First-principles data

compound, space group, system, functional, remark, result
Ba2RhH5, "I4mm, #107", -, r2SCAN + SOC, -, valence spin splitting 20 meV; conduction spin splitting 0.00 meV
Zn3Se2S, "Cc, #9", "Se-on-Zn antisite (Se_Zn), on the 4a site, fractional coordinates 0.0, 0.24, 0.51", r2SCAN with HSE06 band edges, further charges may be stable, transition level above valence band (+2/+1) 0.20 eV; transition level below conduction band (+2/+1) 2.47 eV; transition level above valence band (+1/0) 0.77 eV; transition level below conduction band (+1/0) 1.90 eV; transition level above valence band (0/-2) 1.95 eV; transition level below conduction band (0/-2) 0.73 eV
TiMoP2, "P-3m1, #164", -, r2SCAN meta-GGA, -, elastic constant (C11) 265 GPa; elastic constant (C12) 80.1 GPa; elastic constant (C13) 153 GPa; elastic constant (C33) 365 GPa; elastic constant (C44) 202 GPa; elastic constant (C14) 0.5 GPa
LaY2Ag2Al7, "R-3m, #166", -, r2SCAN meta-GGA, -, interband ε2 (0.5 eV) 43; interband ε2 (0.75 eV) 25; interband ε2 (1 eV) 26; interband ε2 (1.25 eV) 30; interband ε2 (1.5 eV) 29; interband ε2 (2 eV) 26
RbLaS2, "R-3m, #166", -, r2SCAN+rVV10 shifted to the HSE06 gap, -, refractive index at 589 nm (across c) 2.26; refractive index at 589 nm (along c) 2.13
Ca4NiCo3, Pmm2, -, DFT (PBEsol), -, volume 21.2 Å³/atom
gallium arsenide (GaAs), -, substitutional Cr impurity at the Ga site (Cr_Ga), r2SCAN with HSE06 band edges, -, zero phonon line (hole capture at charge -1) 0.83 eV; relaxation energy (hole capture at charge -1) 0.12 eV; mean phonon energy (hole capture at charge -1) 22 meV; lower bound on the Huang Rhys factor (hole capture at charge -1) 5.7; classical barrier to nonradiative capture (hole capture at charge -1) 1.01 eV; emission peak if radiative (hole capture at charge -1) 0.71 eV
PbSn11S24, "R-3, #148", -, HSE06+D3, -, formation energy -0.47 eV/atom
HfNiSi4, "R-3m, #166", -, HSE06 hybrid DFT, doubtful: it includes the strain energy of another functional's geometry, formation energy -0.36 eV/atom
Ga3AsTe2Se, "Cm, #8", -, an optimally tuned hybrid (PBE-based), -, tuned share of exact exchange at short range 33.2 %; spread of the Wannier function that it's tuned on 2.23 Å²
C2H9Ag2N2S3Sb, "Pc, #7", -, r2SCAN+rVV10 and r2SCAN, signs depend on the cell's orientation, piezoelectric stress coefficient (e11) 0.34 C/m²; piezoelectric stress coefficient (e12) 0.00 C/m²; piezoelectric stress coefficient (e13) 0.15 C/m²; piezoelectric stress coefficient (e15) -0.04 C/m²; piezoelectric stress coefficient (e24) -0.04 C/m²; piezoelectric stress coefficient (e26) 0.05 C/m²
Cu2GeO3, "Imm2, #44", conduction-band electrons, r2SCAN + SOC, "The undoped crystal's own electrons and holes change the coefficient by 10 μV/K or more up to 10¹⁹ per cm³ at 300 K, up to 10²⁰ at 600 K and up to 10²⁰ at 900 K, and the second set's often at heavier doping and lower temperature too. Those values hang on the gap, and on giving electrons and holes the same relaxation time. r2SCAN can close a real gap. HSE06 gives these bands a gap of 1.30 eV", Seebeck coefficient at 600 K (doping 1e+18 per cm³) -82 μV/K; Seebeck coefficient at 600 K (doping 1e+19 per cm³) -85 μV/K; Seebeck coefficient at 600 K (doping 1e+20 per cm³) -90 μV/K
GeSi2O6, "Pbcn, #60", -, r2SCAN+rVV10, -, formation energy -2.54 eV/atom
La2YAlO6, "I4/m, #87", -, HSE06 hybrid DFT, -, calculated smallest direct gap 4.850 eV
beryllium diphosphide (BeP2), "C2/c, #15", "Be hopping between interstitial positions, ion charge: 2, path: the easiest", HSE06 on a learned potential's paths, -, migration barrier 0.57 eV
NaAgCrCl6, "C2, #5", -, r2SCAN+U, -, nearest neighbours (Cr–Cl) 2.31 Å; nearest neighbours (Ag–Cl) 2.50 Å; nearest neighbours (Na–Cl) 2.77 Å